First-principles data

| compound | space group | system | method | remark | result |
|---|---|---|---|---|---|
| GaSiO3 | P-31m | electrons | r²SCAN + spin-orbit coupling | - | peak τ-scaled power factor σS²/τ at 300 K 9.6 ×10¹⁰ W/(m K² s); peak τ-scaled power factor σS²/τ at 600 K 28 ×10¹⁰ W/(m K² s); peak τ-scaled power factor σS²/τ at 900 K 44 ×10¹⁰ W/(m K² s) |
| Ga2Se2Te | #109 | n-type conduction | r²SCAN + spin-orbit coupling | - | peak τ-scaled power factor σS²/τ at 300 K 13 ×10¹⁰ W/(m K² s); peak τ-scaled power factor σS²/τ at 600 K 35 ×10¹⁰ W/(m K² s); peak τ-scaled power factor σS²/τ at 900 K 49 ×10¹⁰ W/(m K² s) |
| Li16N8OTa2 | #148 | hole carriers | r²SCAN + spin-orbit coupling | - | peak τ-scaled power factor σS²/τ at 300 K 16 ×10¹⁰ W/(m K² s); peak τ-scaled power factor σS²/τ at 600 K 17 ×10¹⁰ W/(m K² s); peak τ-scaled power factor σS²/τ at 900 K 16 ×10¹⁰ W/(m K² s) |
| Al2Fe3Si3 | #2 | hole carriers | HSE06 + spin-orbit coupling | - | peak τ-scaled power factor σS²/τ at 300 K 7.9 ×10¹⁰ W/(m K² s); peak τ-scaled power factor σS²/τ at 600 K 19 ×10¹⁰ W/(m K² s); peak τ-scaled power factor σS²/τ at 900 K 29 ×10¹⁰ W/(m K² s) |
| BaIn2As2 | P2/m | holes | r²SCAN + spin-orbit coupling | The undoped crystal's own electrons and holes change the coefficient by 10 μV/K or more up to 10¹⁸ per cm³ at 600 K and up to 10¹⁹ at 900 K, and the second set's often at heavier doping and lower temperature too. Those values hang on the gap, and on giving electrons and holes the same relaxation time. r2SCAN usually makes a gap too narrow. HSE06 gives these bands a gap of 0.67 eV | peak τ-scaled power factor σS²/τ at 300 K 3.9 ×10¹⁰ W/(m K² s); peak τ-scaled power factor σS²/τ at 600 K 9.1 ×10¹⁰ W/(m K² s); peak τ-scaled power factor σS²/τ at 900 K 16 ×10¹⁰ W/(m K² s) |
| PtSeSn | #29 | n-type conduction | r²SCAN + spin-orbit coupling | The undoped crystal's own electrons and holes change the coefficient by 10 μV/K or more up to 10¹⁸ per cm³ at 600 K and up to 10¹⁹ at 900 K, and the second set's often at heavier doping and lower temperature too. Those values hang on the gap, and on giving electrons and holes the same relaxation time. r2SCAN usually makes a gap too narrow. HSE06 gives these bands a gap of 0.67 eV | peak τ-scaled power factor σS²/τ at 300 K under the constraint abs(S) ≥ 100 μV K⁻¹ 7.9 ×10¹⁰ W/(m K² s); peak τ-scaled power factor σS²/τ at 600 K under the constraint abs(S) ≥ 100 μV K⁻¹ 28 ×10¹⁰ W/(m K² s) |
| BaSrTe4 | #125 | n-type conduction | HSE06 + spin-orbit coupling | - | peak τ-scaled power factor σS²/τ at 300 K 32 ×10¹⁰ W/(m K² s); peak τ-scaled power factor σS²/τ at 600 K 90 ×10¹⁰ W/(m K² s); peak τ-scaled power factor σS²/τ at 900 K 130 ×10¹⁰ W/(m K² s) |
| AgAsO3 | #12 | n-type conduction | r²SCAN + spin-orbit coupling | The undoped crystal's own electrons and holes change the coefficient by 10 μV/K or more up to 10¹⁸ per cm³ at 900 K, and the second set's often at heavier doping and lower temperature too. Those values hang on the gap, and on giving electrons and holes the same relaxation time. r2SCAN usually makes a gap too narrow. HSE06 gives these bands a gap of 1.97 eV | peak τ-scaled power factor σS²/τ at 300 K 2.2 ×10¹⁰ W/(m K² s); peak τ-scaled power factor σS²/τ at 600 K 6.1 ×10¹⁰ W/(m K² s); peak τ-scaled power factor σS²/τ at 900 K 11 ×10¹⁰ W/(m K² s) |
| AgBS2 | I-42d | electrons | r²SCAN + spin-orbit coupling | - | peak τ-scaled power factor σS²/τ at 300 K 3.0 ×10¹⁰ W/(m K² s); peak τ-scaled power factor σS²/τ at 600 K 14 ×10¹⁰ W/(m K² s); peak τ-scaled power factor σS²/τ at 900 K 31 ×10¹⁰ W/(m K² s) |
| wolframite-type GaNbO4 | - | n-type conduction | r²SCAN + spin-orbit coupling | - | peak τ-scaled power factor σS²/τ at 300 K 20 ×10¹⁰ W/(m K² s); peak τ-scaled power factor σS²/τ at 600 K 45 ×10¹⁰ W/(m K² s); peak τ-scaled power factor σS²/τ at 900 K 58 ×10¹⁰ W/(m K² s) |
| O7PbZr3 | #11 | hole carriers | r²SCAN + spin-orbit coupling | - | peak τ-scaled power factor σS²/τ at 300 K 9.4 ×10¹⁰ W/(m K² s); peak τ-scaled power factor σS²/τ at 600 K 15 ×10¹⁰ W/(m K² s); peak τ-scaled power factor σS²/τ at 900 K 16 ×10¹⁰ W/(m K² s) |
| Cu3PSe3S | Cm | holes | r²SCAN + spin-orbit coupling | The undoped crystal's own electrons and holes change the coefficient by 10 μV/K or more up to 10¹⁹ per cm³ at 600 K and up to 10²⁰ at 900 K, and the second set's often at heavier doping and lower temperature too. Those values, of which some even have their sign reversed, hang on the gap, and on giving electrons and holes the same relaxation time. r2SCAN usually makes a gap too narrow. HSE06 gives these bands a gap of 1.10 eV | peak τ-scaled power factor σS²/τ at 300 K under the constraint abs(S) ≥ 100 μV K⁻¹ 18 ×10¹⁰ W/(m K² s) |
| InO | #139 | hole carriers | r²SCAN + spin-orbit coupling | - | peak τ-scaled power factor σS²/τ at 300 K 16 ×10¹⁰ W/(m K² s); peak τ-scaled power factor σS²/τ at 600 K 34 ×10¹⁰ W/(m K² s); peak τ-scaled power factor σS²/τ at 900 K 52 ×10¹⁰ W/(m K² s) |
| LaAl(BO3)2 | R-3 | holes | r²SCAN + spin-orbit coupling | - | peak τ-scaled power factor σS²/τ at 300 K 29 ×10¹⁰ W/(m K² s); peak τ-scaled power factor σS²/τ at 600 K 29 ×10¹⁰ W/(m K² s); peak τ-scaled power factor σS²/τ at 900 K 26 ×10¹⁰ W/(m K² s) |
| Na2UTeO7 | Ama2 | electrons | HSE06 + spin-orbit coupling | The electrons are so heavy that they may hop rather than move in bands, which the calculation assumes | peak τ-scaled power factor σS²/τ at 300 K 3.8 ×10¹⁰ W/(m K² s); peak τ-scaled power factor σS²/τ at 600 K 3.1 ×10¹⁰ W/(m K² s); peak τ-scaled power factor σS²/τ at 900 K 2.7 ×10¹⁰ W/(m K² s) |
| AgCaSe3Y | #11 | n-type conduction | HSE06 + spin-orbit coupling | - | peak τ-scaled power factor σS²/τ at 300 K 3.9 ×10¹⁰ W/(m K² s); peak τ-scaled power factor σS²/τ at 600 K 11 ×10¹⁰ W/(m K² s); peak τ-scaled power factor σS²/τ at 900 K 17 ×10¹⁰ W/(m K² s) |
| GeSc4Te4 | #12 | hole carriers | r²SCAN + spin-orbit coupling | The undoped crystal's own electrons and holes change the coefficient by 10 μV/K or more up to 10²⁰ per cm³ at 300 K, up to 10²⁰ at 600 K and up to 10²⁰ at 900 K, and the second set's often at heavier doping and lower temperature too. Those values, of which some even have their sign reversed, hang on the overlap, and on giving electrons and holes the same relaxation time. r2SCAN can close a real gap. HSE06 gives these bands no gap | peak τ-scaled power factor σS²/τ at 300 K 1.4 ×10¹⁰ W/(m K² s); peak τ-scaled power factor σS²/τ at 600 K 4.7 ×10¹⁰ W/(m K² s); peak τ-scaled power factor σS²/τ at 900 K 7.6 ×10¹⁰ W/(m K² s) |
| Ag2BiScSe4 | #10 | hole carriers | r²SCAN + spin-orbit coupling | The undoped crystal's own electrons and holes change the coefficient by 10 μV/K or more up to 10¹⁸ per cm³ at 600 K and up to 10¹⁹ at 900 K, and the second set's often at heavier doping and lower temperature too. Those values hang on the gap, and on giving electrons and holes the same relaxation time. r2SCAN usually makes a gap too narrow. HSE06 gives these bands a gap of 0.70 eV | peak τ-scaled power factor σS²/τ at 300 K under the constraint abs(S) ≥ 100 μV K⁻¹ 3.4 ×10¹⁰ W/(m K² s) |
| SrMgBiF | P4/nmm | holes | r²SCAN + spin-orbit coupling | The undoped crystal's own electrons and holes change the coefficient by 10 μV/K or more up to 10¹⁸ per cm³ at 900 K, and the second set's often at heavier doping and lower temperature too. Those values hang on the gap, and on giving electrons and holes the same relaxation time. r2SCAN usually makes a gap too narrow. HSE06 gives these bands a gap of 0.78 eV | peak τ-scaled power factor σS²/τ at 300 K 11 ×10¹⁰ W/(m K² s); peak τ-scaled power factor σS²/τ at 600 K 27 ×10¹⁰ W/(m K² s); peak τ-scaled power factor σS²/τ at 900 K 44 ×10¹⁰ W/(m K² s) |
| Pb2AuI7 | P-1 | holes | HSE06 + spin-orbit coupling | - | peak τ-scaled power factor σS²/τ at 300 K 11 ×10¹⁰ W/(m K² s); peak τ-scaled power factor σS²/τ at 600 K 23 ×10¹⁰ W/(m K² s); peak τ-scaled power factor σS²/τ at 900 K 29 ×10¹⁰ W/(m K² s) |
| Hf3O8Si | #121 | n-type conduction | r²SCAN + spin-orbit coupling | - | peak τ-scaled power factor σS²/τ at 300 K 20 ×10¹⁰ W/(m K² s); peak τ-scaled power factor σS²/τ at 600 K 34 ×10¹⁰ W/(m K² s); peak τ-scaled power factor σS²/τ at 900 K 36 ×10¹⁰ W/(m K² s) |
| AgO8P2Sb | #147 | n-type conduction | r²SCAN + spin-orbit coupling | - | peak τ-scaled power factor σS²/τ at 300 K 3.0 ×10¹⁰ W/(m K² s); peak τ-scaled power factor σS²/τ at 600 K 8.1 ×10¹⁰ W/(m K² s); peak τ-scaled power factor σS²/τ at 900 K 14 ×10¹⁰ W/(m K² s) |
| AgF4Rh | #14 | hole carriers | HSE06 + spin-orbit coupling | - | peak τ-scaled power factor σS²/τ at 300 K 8.2 ×10¹⁰ W/(m K² s); peak τ-scaled power factor σS²/τ at 600 K 18 ×10¹⁰ W/(m K² s); peak τ-scaled power factor σS²/τ at 900 K 23 ×10¹⁰ W/(m K² s) |
| Mg3O8V2 | #64 | n-type conduction | r²SCAN + spin-orbit coupling | The electrons are so heavy that they may hop rather than move in bands, which the calculation assumes | peak τ-scaled power factor σS²/τ at 600 K 11 ×10¹⁰ W/(m K² s) |
| PSbSr2Zn | #11 | hole carriers | r²SCAN + spin-orbit coupling | The undoped crystal's own electrons and holes change the coefficient by 10 μV/K or more up to 10¹⁸ per cm³ at 900 K, and the second set's often at heavier doping and lower temperature too. Those values hang on the gap, and on giving electrons and holes the same relaxation time. r2SCAN usually makes a gap too narrow. HSE06 gives these bands a gap of 0.97 eV | peak τ-scaled power factor σS²/τ at 300 K 3.4 ×10¹⁰ W/(m K² s); peak τ-scaled power factor σS²/τ at 600 K 9.3 ×10¹⁰ W/(m K² s) |
| Al2MgSi2 | #164 | n-type conduction | HSE06 + spin-orbit coupling | - | peak τ-scaled power factor σS²/τ at 300 K 12 ×10¹⁰ W/(m K² s); peak τ-scaled power factor σS²/τ at 600 K 42 ×10¹⁰ W/(m K² s); peak τ-scaled power factor σS²/τ at 900 K 77 ×10¹⁰ W/(m K² s) |
| Ag2As2HfO6 | #12 | n-type conduction | r²SCAN + spin-orbit coupling | - | peak τ-scaled power factor σS²/τ at 300 K 3.1 ×10¹⁰ W/(m K² s); peak τ-scaled power factor σS²/τ at 600 K 8.2 ×10¹⁰ W/(m K² s); peak τ-scaled power factor σS²/τ at 900 K 14 ×10¹⁰ W/(m K² s) |
| CsHO5Si2 | #62 | hole carriers | HSE06 + spin-orbit coupling | The holes are so heavy that they may hop rather than move in bands, which the calculation assumes | peak τ-scaled power factor σS²/τ at 300 K 8.3 ×10¹⁰ W/(m K² s) |
| O12P3RbSn2 | #148 | n-type conduction | r²SCAN + spin-orbit coupling | - | peak τ-scaled power factor σS²/τ at 300 K 3.0 ×10¹⁰ W/(m K² s); peak τ-scaled power factor σS²/τ at 600 K 8.2 ×10¹⁰ W/(m K² s); peak τ-scaled power factor σS²/τ at 900 K 15 ×10¹⁰ W/(m K² s) |
| AgBiCaSr | #216 | hole carriers | r²SCAN + spin-orbit coupling | The undoped crystal's own electrons and holes change the coefficient by 10 μV/K or more up to 10¹⁹ per cm³ at 300 K, up to 10²⁰ at 600 K and up to 10²⁰ at 900 K, and the second set's often at heavier doping and lower temperature too. Those values, of which some even have their sign reversed, hang on the gap, and on giving electrons and holes the same relaxation time. r2SCAN usually makes a gap too narrow. HSE06 gives these bands a gap of 0.05 eV | peak τ-scaled power factor σS²/τ at 300 K under the constraint abs(S) ≥ 100 μV K⁻¹ 14 ×10¹⁰ W/(m K² s); peak τ-scaled power factor σS²/τ at 600 K under the constraint abs(S) ≥ 100 μV K⁻¹ 61 ×10¹⁰ W/(m K² s) |
| C20H26O16Zn2 | #2 | n-type conduction | r²SCAN + spin-orbit coupling | - | peak τ-scaled power factor σS²/τ at 300 K 4.9 ×10¹⁰ W/(m K² s); peak τ-scaled power factor σS²/τ at 600 K 4.9 ×10¹⁰ W/(m K² s); peak τ-scaled power factor σS²/τ at 900 K 4.0 ×10¹⁰ W/(m K² s) |
| GeSi7 | P-43m | holes | r²SCAN + spin-orbit coupling | The undoped crystal's own electrons and holes change the coefficient by 10 μV/K or more up to 10¹⁸ per cm³ at 600 K and up to 10¹⁹ at 900 K, and the second set's often at heavier doping and lower temperature too. Those values hang on the gap, and on giving electrons and holes the same relaxation time. r2SCAN usually makes a gap too narrow. HSE06 gives these bands a gap of 0.94 eV | peak τ-scaled power factor σS²/τ at 300 K 14 ×10¹⁰ W/(m K² s); peak τ-scaled power factor σS²/τ at 600 K 41 ×10¹⁰ W/(m K² s); peak τ-scaled power factor σS²/τ at 900 K 73 ×10¹⁰ W/(m K² s) |